Computed values

According to r²SCAN and r²SCAN+rVV10, C14H20Cl2N2Na2O7S2 (C2) has a largest linear electro-optic coefficient of 0.82 pm/V, a maximum electro-optic figure of merit n³r of 3.61 pm/V and a largest n³r divided by the dielectric constant along the field of 1.01 pm/V. According to r²SCAN, Ag3Se4Sr2 (P-3m1, #164) has a cell volume per atom of 26.7 Å^3/atom. At the r²SCAN level, B2Co2Y (C2/c, #15) shows an electric field gradient Vzz at B of 0.95 ×10²¹ V/m², an asymmetry parameter of the electric field gradient at B of 0.32, an absolute value of eQV_zz/h at the boron nucleus of 0.932 MHz and a highest nuclear quadrupole resonance frequency of boron of 0.474 MHz. At the r²SCAN+rVV10 level, I6MgSc2 (C2/m, #12) shows a heat of formation of -1.28 eV atom⁻¹.